Computed values

| formula | symmetry | functional | unit cell volume [Å³] | number of formula units Z |
|---|---|---|---|---|
| MnNb5Ge2 | P-4m2 | DFT-PBEsol | 125.7 | 1 |